First-principles data

Formula; Symmetry; Method; Result
S₄Se₂Zr₃; No. 156; rVV10; conventional cell volume (9 atoms) 216.5 Å³
C₂P₂Ti₃V; No. 164; PET-OMat-S (machine-learned potential); "unit cell volume (16 atoms) 195.2 Å³; volume per atom 12.20 Å³"
C₂Li₃NaO₆; No. 12; MACE-MPA-0 (machine-learned potential); "unit-cell volume 298.5 Å³; number of formula units Z 2; volume per atom 12.44 Å³"
Au₂GeS₃; No. 43; PET-OMat-S (machine-learned potential); "unit cell volume 2250 Å³; number of formula units Z 16"
PrRhGe; P4/nmm; r²SCAN; cell volume (Z = 2) 127.3 Å³
Br₃Cl₃Cs₂Pb₂; No. 115; GGA-PBEsol; "conventional cell volume 379.7 Å³; number of atoms in the cell 10; volume per atom 37.97 Å³"
CuHfPSi; No. 129; GGA-PBEsol; "unit cell volume (Z = 2) 116.4 Å³; volume per atom 14.55 Å³"
Al2YLuO6; P3m1; SevenNet-l3i5 (machine-learned potential); unit cell volume (Z = 1) 123.6 Å³
BBa₄Mn₃O₁₀; No. 38; r²SCAN+U; "cell volume V 505.4 Å³; number of atoms in the cell 36"
Rb4PCl; Pmn21; GGA-PBEsol; "unit-cell volume 475.1 Å³; number of atoms in the cell 12; volume per atom 39.59 Å³"
lanthanum aluminum oxide; No. 74; GGA-PBEsol; cell volume V (Z = 4) 215.8 Å³
L12 FeNi₃; No. 221; EAM (force field); cell volume (Z = 1) 44.40 Å³
titanium diselenide; No. 160; rVV10; "unit-cell volume (hexagonal axes) 204.1 Å³; number of atoms in the cell 9"
PbTe₂Zn; No. 123; SOGGA; "unit cell volume 112.0 Å³; number of formula units Z 1"
CoFe₂Pt₃; No. 65; PET-OMat-S (machine-learned potential); "unit-cell volume 331.7 Å³; number of formula units Z 4"
B₂CsO₆Ta; No. 12; r²SCAN; "unit cell volume 582.4 Å³; number of formula units Z 4"
orthorhombic silicon disulfide; -; SevenNet-l3i5+D3(BJ) (machine-learned potential); "unit cell volume 279.6 Å³; number of formula units Z 4"
Sc5GaTe4; I4/m; GGA-PBEsol; "cell volume 475.7 Å³; number of atoms in the cell 20"
N₃WY; No. 15; r²SCAN; unit cell volume (40 atoms) 606.4 Å³
Ti3Cu2Al4; C2/m; PET-MAD-S 1.6 (machine-learned potential); "unit cell volume 268.4 Å³; number of formula units Z 2"
GeMoSi; No. 107; r²SCAN+rVV10; "unit cell volume 84.60 Å³; number of formula units Z 2"
Lu4Nb2O11; R32; r²SCAN; "unit cell volume (hexagonal axes) 723.7 Å³; number of atoms in the cell 51"
S₄SnTe; No. 164; r²SCAN+rVV10; "cell volume V (6 atoms) 142.9 Å³; volume per atom 23.81 Å³"
Sn₃V; No. 139; GGA-PBEsol; cell volume V (Z = 2) 178.0 Å³
GaIn₃O₁₆P₄; No. 5; GGA-PBEsol; "conventional cell volume 455.8 Å³; number of formula units Z 2; volume per atom 9.496 Å³"
Ag4Pd4Au2Po4Te7; R-3m; r²SCAN+rVV10; volume of the unit cell (hexagonal axes, 63 atoms) 1532 Å³
Bi₃Mn₂O₇; No. 36; PBE+U; "unit cell volume 697.4 Å³; number of formula units Z 4"
PTa₃; No. 121; r²SCAN+rVV10; "unit cell volume 516.8 Å³; number of formula units Z 8"
Ag₂IrY₃; No. 164; r²SCAN; conventional cell volume (Z = 1) 133.4 Å³
FeLi₂₄Nb₇O₂₈; No. 1; r²SCAN; unit-cell volume (60 atoms) 587.4 Å³
ZrGa2In; P4/mmm; PET-MAD-S 1.6 (machine-learned potential); "conventional cell volume 75.45 Å³; number of atoms in the cell 4"
silver(I) chloride; No. 186; GGA-PBEsol; "volume of the unit cell 102.1 Å³; number of atoms in the cell 4; volume per atom 25.52 Å³"